Computed values

compound; symmetry; case; functional; result
La2Pt3AgGa4; P-4m2; -; r2SCAN; "spectral width of the indefinite-permittivity range 0.00 eV; average interband ε₂ between 800 and 2500 nm 44"
NbMn₂Rh₃; #65; -; r2SCAN; net spin moment 1.63 μB/atom
Ba₂P; #194; -; r2SCAN+rVV10; "energy cost of exfoliation per unit area (ΔE_exf) 42.4 meV Å⁻²; non-dispersion part of the exfoliation energy 36.5 meV Å⁻²"
Ta₅AuS; #216; -; r2SCAN; "unscreened Drude plasma frequency ħω_p 1.87 eV; energy of the lowest-lying plasmon 21.38 eV; opaque-surface solar absorptance α_sol 45 %; luminous transmittance of a 10 nm thick film 22 %; average interband ε₂ between 800 and 2500 nm 41"
MgNiTi2O6; R3; at 600 K; r2SCAN+U; "frequency at 50% cumulative lattice thermal conductivity for 100 nm grains 104 1/cm; frequency at 90% cumulative lattice thermal conductivity for 100 nm grains 272 1/cm"
TiTa2Se2S4; P3m1; -; r2SCAN+rVV10; "Ti 3d projected DOS at the Fermi level (states/eV per Ti atom) 0.028; Ta 5d projected DOS at the Fermi level (states/eV per Ta atom) 1.13; Se 4p projected DOS at the Fermi level (states/eV per Se atom) 0.015; S 3p projected DOS at the Fermi level (states/eV per S atom) 0.14"
C12H24Al2F12N24Zn3; R-3; -; r2SCAN+rVV10 shifted to the HSE06 gap; "long-wavelength refractive index 1.59; high-frequency dielectric constant 2.54; index of refraction n for 589 nm light 1.61; double refraction at long wavelengths 0.103; birefringence value (Δn) at λ = 589 nm 0.108; Abbe no. 43"
Pd₃Zn₈; #12; -; HSE06; N(E) within ~0.4 eV of E_F 0.219 states/eV per atom
TaIrSe₄; #8; -; r2SCAN+rVV10; "hole density-of-states effective mass 3.1 m_0; effective density of states at the valence band edge at 300 K 1.4e+20 cm^-3; valence-band separation E_v1 − E_v2 0.10 eV"
RbEuAsS₃; #14; -; r2SCAN+rVV10; "mean Rb Bader volume 26.5 Å^3; mean Eu Bader volume 19.9 Å^3; mean As Bader volume 20.9 Å^3; mean S Bader volume 29.9 Å^3"
cubic perovskite CsHgF₃; -; (100) facet, terminated by CsF over HgF₂, from the bulk band edges; HSE06; surface electron affinity 3.68 eV
LaMg₃Ag₄; #166; -; r2SCAN; "La 5d projected DOS at the Fermi level (states/eV per La atom) 1.82; La 4f projected DOS at the Fermi level (states/eV per La atom) 0.11; Ag 4d projected DOS at the Fermi level (states/eV per Ag atom) 0.040"
GeVO₄; #113; -; r2SCAN+DMFT at 600 K, paramagnetic; "largest equal-time local moment along one axis in DMFT 1.52 Bohr magnetons; largest long-lived local moment along one axis in paramagnetic DMFT 1.00 Bohr magnetons"
LaScRu; #129; -; r2SCAN; "V_zz at the La nucleus 20.2 ×10²¹ V/m²; (V_xx − V_yy)/V_zz at the La site 0.00; magnitude of C_Q(La) 101 MHz; maximum lanthanum nuclear quadrupole resonance (NQR) frequency 21.6 MHz; V_zz at the Sc nucleus 2.13 ×10²¹ V/m²; (V_xx − V_yy)/V_zz at the Sc site 0.00"
WSi₂N₄/WTeSe vdW heterojunction; -; -; r2SCAN+rVV10; "areal binding energy 19.6 meV Å⁻²; separation between the two sheets 3.42 Å; interface dipole barrier -0.133 eV"
CuNiAl12; R-3; -1.5% uniaxial strain along [11-20], other dimensions held; BEEF-vdW; N(E) within ~0.4 eV of E_F 0.391 states/eV per atom